Simulation summary

With r²SCAN+rVV10, we obtain for PbSrCu2Lu2S6 (Amm2, #38) a cell volume of 495.8 Å³ and a number of formula units Z of 2.
Calculations on CuMo3 (Pm-3n, #223) with GGA-PBEsol yield a cell volume of 114.4 Å³, a number of atoms in the cell of 8 and a volume per atom of 14.30 Å³.
Calculations on CuPrEuS3 (Pnma, #62) with PBE+U yield a cell volume of 528.7 Å³ and a number of atoms in the cell of 24.
With PET-OMat-S (machine-learned potential), we obtain for PtVSi (P-62m, #189) (remark: not the ground state) a cell volume (Z = 3) of 130.5 Å³.
Calculations on Ba4Bi3SnO12 (R-3) with r²SCAN+rVV10 yield a cell volume (hexagonal axes, 60 atoms) of 949.2 Å³.
Calculations on Al2S2Te (I4_1md, #109) with r²SCAN yield a cell volume (Z = 4) of 515.3 Å³ and a volume per atom of 25.77 Å³.
Calculations on VTa2B4 (Immm, #71) with mBEEF yield a cell volume of 135.1 Å³ and a number of formula units Z of 2.
Calculations on TiMo (Pm-3m) with LDA yield a cell volume of 29.73 Å³, a number of formula units Z of 1 and a volume per atom of 14.86 Å³.
With r²SCAN, we obtain for Al9Ta2Ti (Fmmm, #69) a cell volume of 751.0 Å³ and a number of formula units Z of 4.
Calculations on Sr2MnGe2O7 (P-421m) with r²SCAN+U yield a cell volume of 366.0 Å³ and a number of atoms in the cell of 24.
Calculations on GaIn4P4As (I-4m2, #119) with LDA yield a cell volume of 486.3 Å³ and a number of formula units Z of 2.
Calculations on Al2Mg15N2 (P3m1, #156) with r²SCAN yield a cell volume (38 atoms) of 748.6 Å³.
Calculations on LiMg2Be8AlN8 (P312) with HSE06 yield a cell volume of 431.4 Å³ and a number of atoms in the cell of 60.
With r²SCAN, we obtain for NpLiCsS3 (Cmcm, #63) a cell volume (24 atoms) of 656.2 Å³.
With mBEEF, we obtain for MoGe (Cmcm, #63) a cell volume (8 atoms) of 119.7 Å³ and a volume per atom of 14.96 Å³.
Calculations on CoCu2Ba2O2Se2 (I4/mmm, #139) with r²SCAN (remark: doubtful) yield a cell volume of 332.1 Å³, a number of atoms in the cell of 18 and a volume per atom of 18.45 Å³.
Calculations on TiNbSr2O6 (I4/m, #87) with SevenNet-l3i5 (machine-learned potential) yield a cell volume (20 atoms) of 258.1 Å³.
With GGA-PBEsol, we obtain for InAlLa2O2 (P4mm, #99) a cell volume (6 atoms) of 134.5 Å³ and a volume per atom of 22.41 Å³.
With SevenNet-l3i5 (machine-learned potential), we obtain for Ti2HfPb3O9 (Cmmm, #65) a cell volume (Z = 2) of 396.2 Å³.
Calculations on Ni3Mo2NbTi6 (Cmmm, #65) with r²SCAN+rVV10 yield a cell volume (24 atoms) of 352.5 Å³.
Calculations on LaFeTh2N5 (I4/mcm) with r²SCAN yield a cell volume (36 atoms) of 523.8 Å³ and a volume per atom of 14.55 Å³.
With revPBE, we obtain for A-lanthanum sesquioxide a cell volume (5 atoms) of 84.91 Å³.
With revPBE+D3(BJ), we obtain for ZnAu2O4 (I4_1/amd, #141) a cell volume of 391.8 Å³ and a number of atoms in the cell of 28.
With optB88-vdW, we obtain for BaPbHfZrO6 (Pmmm) a cell volume (10 atoms) of 147.5 Å³.
Calculations on In2Ga3As5 (C2) with LDA yield a cell volume (20 atoms) of 489.6 Å³.
Calculations on FeCoHoCl7 (P-1, #2) with r²SCAN+U+rVV10 yield a cell volume of 455.2 Å³ and a number of formula units Z of 2.
Calculations on NiPt5Fe4 (P4/mmm, #123) with EAM (force field) yield a cell volume (10 atoms) of 127.9 Å³ and a volume per atom of 12.79 Å³.
Calculations on LaW2SiGeC (P4mm) with r²SCAN yield a cell volume (6 atoms) of 100.0 Å³.
Calculations on Ga3In4As4Sb3 (R3m) with GGA-PBEsol yield a cell volume (hexagonal axes, Z = 3) of 1192 Å³.
With r²SCAN+D3(BJ), we obtain for germanium carbide (P6_3/mmc, #194) a cell volume of 70.88 Å³ and a number of atoms in the cell of 4.
Calculations on cadmium tetrahydroborate (I4_1/acd, #142) with r²SCAN+rVV10 yield a cell volume of 765.6 Å³ and a number of atoms in the cell of 88.
With r²SCAN+D3(BJ)-ATM, we obtain for Mg2K3F7 (I4/mmm, #139) a cell volume (Z = 2) of 328.5 Å³ and a volume per atom of 13.69 Å³.